Calculations on Al6CrO24SiV4 (No. 1) with DFT-r2SCAN yield a magnetic moment per formula unit of 0.00 μB.